| Formula | Space group | Method | Result |
|---|---|---|---|
| Sn3BaS4 | Cmcm | HSE | calculated Eg^dir 0.55 eV; calculated fundamental gap including spin–orbit effects 0.57 eV; calculated minimum direct band gap with spin-orbit coupling 0.57 eV |
| Ag2RbAsCl8 | P-1 | HSE | calculated Eg^dir 0.37 eV; calculated fundamental gap including spin–orbit effects 0.16 eV; calculated minimum direct band gap with spin-orbit coupling 0.37 eV |
| Ir5Ta4Sb5 | I-4 | HSE | calculated Eg^dir 2.06 eV; calculated fundamental gap including spin–orbit effects 1.54 eV; calculated minimum direct band gap with spin-orbit coupling 1.93 eV |
| C15H5NO9Ru3S | P-1 | r²SCAN+rVV10 | calculated Eg^dir 2.26 eV |